{"compound": "YCdCr2O8", "space_group": "I-4m2", "method": "r²SCAN+U", "Cr–O nearest-neighbor distance [Å]": 1.65, "Y–O nearest-neighbor distance [Å]": 2.28, "Cd–O nearest-neighbor distance [Å]": 2.33}
{"compound": "CaBiVO₅", "space_group": "P1̄, triclinic", "method": "r2SCAN", "V–O nearest-neighbor distance [Å]": 1.68, "Bi–O nearest-neighbor distance [Å]": 2.11, "Ca–O nearest-neighbor distance [Å]": 2.33}
{"compound": "FeSn₂Te₂F₂", "space_group": "P4̄m2, tetragonal", "method": "r2SCAN", "Sn–F nearest-neighbor distance [Å]": 2.52, "Fe–Te nearest-neighbor distance [Å]": 2.62}
{"compound": "ScRuGa₅", "space_group": "P4/mmm, tetragonal", "method": "r2SCAN", "Ru–Ga nearest-neighbor distance [Å]": 2.50, "minimum Ga–Ga interatomic distance [Å]": 2.71, "Sc–Ga nearest-neighbor distance [Å]": 2.89}
{"compound": "LaAg₂Zn₃", "space_group": "Cmcm, orthorhombic", "method": "r2SCAN", "minimum Zn–Zn interatomic distance [Å]": 2.48, "Ag–Zn nearest-neighbor distance [Å]": 2.59, "La–Zn nearest-neighbor distance [Å]": 3.24}
{"compound": "Y₃Cu₂In₉", "space_group": "Immm, orthorhombic", "method": "r2SCAN", "Cu–In nearest-neighbor distance [Å]": 2.78, "minimum In–In interatomic distance [Å]": 2.85, "Y–Cu nearest-neighbor distance [Å]": 3.22, "Y–In nearest-neighbor distance [Å]": 3.24}
{"compound": "SrWON₂", "space_group": "Pca2₁, orthorhombic", "method": "r2SCAN", "W–N nearest-neighbor distance [Å]": 1.79, "W–O nearest-neighbor distance [Å]": 1.98, "Sr–O nearest-neighbor distance [Å]": 2.52}
{"compound": "Rb₂CuCo₃F₁₂", "space_group": "P1̄, triclinic", "method": "r²SCAN+U", "Co–F nearest-neighbor distance [Å]": 1.84, "Cu–F nearest-neighbor distance [Å]": 1.88, "Rb–F nearest-neighbor distance [Å]": 2.99}
{"compound": "ZrMn₄Pt₁₅", "space_group": "P4/mmm, tetragonal", "method": "r2SCAN", "Mn–Pt nearest-neighbor distance [Å]": 2.75, "minimum Pt–Pt interatomic distance [Å]": 2.76, "Zr–Pt nearest-neighbor distance [Å]": 2.78}
{"compound": "Ba3Nb2VO9", "space_group": "P-3m1", "method": "r²SCAN+U", "Nb–O nearest-neighbor distance [Å]": 1.94, "V–O nearest-neighbor distance [Å]": 2.11, "Ba–O nearest-neighbor distance [Å]": 2.88}
{"compound": "SnF₃", "space_group": "P4₂/mcm, tetragonal", "method": "r2SCAN", "Sn–F nearest-neighbor distance [Å]": 1.98}
{"compound": "C34H22N2S6", "space_group": "P-1", "method": "r²SCAN+rVV10", "C–H nearest-neighbor distance [Å]": 1.08, "C–N nearest-neighbor distance [Å]": 1.36, "minimum C–C interatomic distance [Å]": 1.37, "C–S nearest-neighbor distance [Å]": 1.64}
{"compound": "TlBa₂YO₅", "space_group": "Cmc2₁, orthorhombic", "method": "r2SCAN", "Tl–O nearest-neighbor distance [Å]": 2.12, "Y–O nearest-neighbor distance [Å]": 2.22, "Ba–O nearest-neighbor distance [Å]": 2.59}
{"compound": "IrZnGe", "space_group": "P4/nmm, tetragonal", "method": "r2SCAN", "Zn–Ge nearest-neighbor distance [Å]": 2.45, "Ir–Ge nearest-neighbor distance [Å]": 2.55}
{"compound": "LiCaSn", "space_group": "P6̄m2, hexagonal", "method": "r2SCAN", "Li–Sn nearest-neighbor distance [Å]": 2.83, "Li–Ca nearest-neighbor distance [Å]": 3.19, "Ca–Sn nearest-neighbor distance [Å]": 3.24}
{"compound": "Sc3Zr3MnAs2", "space_group": "P-62m", "method": "r2SCAN", "Zr–Mn nearest-neighbor distance [Å]": 2.65, "Zr–As nearest-neighbor distance [Å]": 2.85, "Sc–As nearest-neighbor distance [Å]": 2.96}
{"compound": "Ti₂MoRu", "space_group": "P4/mmm, tetragonal", "method": "r2SCAN", "Ti–Ru nearest-neighbor distance [Å]": 2.67, "Ti–Mo nearest-neighbor distance [Å]": 2.72}
{"compound": "Th₂C₃", "space_group": "I4̄3d, cubic", "method": "r2SCAN", "minimum C–C interatomic distance [Å]": 1.41, "Th–C nearest-neighbor distance [Å]": 2.58}
{"compound": "Sc₂FeCuC", "space_group": "P4/mmm, tetragonal", "method": "r2SCAN", "Fe–C nearest-neighbor distance [Å]": 1.82, "Sc–C nearest-neighbor distance [Å]": 2.27, "Sc–Cu nearest-neighbor distance [Å]": 2.91}
{"compound": "La₂Ni₁₆Ga", "space_group": "R3m, rhombohedral", "method": "r2SCAN", "Ni–Ga nearest-neighbor distance [Å]": 2.32, "minimum Ni–Ni interatomic distance [Å]": 2.37, "La–Ni nearest-neighbor distance [Å]": 2.94}
{"compound": "Rb₃Ho₂SbTe₆", "space_group": "C2/m, monoclinic", "method": "r²SCAN+rVV10", "Ho–Te nearest-neighbor distance [Å]": 3.08, "Sb–Te nearest-neighbor distance [Å]": 3.08, "Rb–Te nearest-neighbor distance [Å]": 3.62}
{"compound": "C₂₆H₂₄Cl₂FeN₈O₁₀S₂", "space_group": "P1̄, triclinic", "method": "r²SCAN+rVV10", "O–H nearest-neighbor distance [Å]": 0.99, "C–H nearest-neighbor distance [Å]": 1.08, "C–N nearest-neighbor distance [Å]": 1.31, "O–Cl nearest-neighbor distance [Å]": 1.44, "C–S nearest-neighbor distance [Å]": 1.71, "Fe–N nearest-neighbor distance [Å]": 1.95}
{"compound": "C₁₆H₂₂N₈NiO₁₀", "space_group": "P1̄, triclinic", "method": "r²SCAN+rVV10", "Ni–O nearest-neighbor distance [Å]": 2.03}
{"compound": "ScMg₂Pd₅", "space_group": "I4/mmm, tetragonal", "method": "r2SCAN", "Mg–Pd nearest-neighbor distance [Å]": 2.70, "minimum Pd–Pd interatomic distance [Å]": 2.82, "Sc–Pd nearest-neighbor distance [Å]": 2.82}
{"compound": "Chevrel phase NpMo6Se8", "space_group": "R-3", "method": "r2SCAN", "Mo–Se nearest-neighbor distance [Å]": 2.52, "Np–Se nearest-neighbor distance [Å]": 2.88}
{"compound": "TlBa₆I₅", "space_group": "C2/m, monoclinic", "method": "r²SCAN+rVV10", "Tl–Ba nearest-neighbor distance [Å]": 3.35, "Ba–I nearest-neighbor distance [Å]": 3.51}
{"compound": "CaAl₇", "space_group": "Fm3̄m, cubic", "method": "r2SCAN", "minimum Al–Al interatomic distance [Å]": 2.93, "Ca–Al nearest-neighbor distance [Å]": 2.93}
{"compound": "NaHoWO₄(SeO₄)", "space_group": "I4̄, tetragonal", "method": "r2SCAN", "Se–O nearest-neighbor distance [Å]": 1.65, "W–O nearest-neighbor distance [Å]": 1.79, "Ho–O nearest-neighbor distance [Å]": 2.31, "Na–O nearest-neighbor distance [Å]": 2.45}
{"compound": "Nb2Te", "space_group": "C2/m", "method": "r2SCAN", "minimum Nb–Nb interatomic distance [Å]": 2.77, "Nb–Te nearest-neighbor distance [Å]": 2.79}
{"compound": "Ac₆MnGe₂S₁₄", "space_group": "P3, trigonal", "method": "r²SCAN+rVV10", "Ge–S nearest-neighbor distance [Å]": 2.18, "Mn–S nearest-neighbor distance [Å]": 2.65, "Ac–S nearest-neighbor distance [Å]": 2.95}
{"compound": "LiInUSe₃", "space_group": "P2₁/m, monoclinic", "method": "r²SCAN+rVV10", "Li–Se nearest-neighbor distance [Å]": 2.53, "U–Se nearest-neighbor distance [Å]": 2.74, "In–Se nearest-neighbor distance [Å]": 3.19}
{"compound": "Ag₁₂GaAl₆", "space_group": "R3̄, rhombohedral", "method": "r2SCAN", "Ag–Al nearest-neighbor distance [Å]": 2.78, "Ag–Ga nearest-neighbor distance [Å]": 2.87}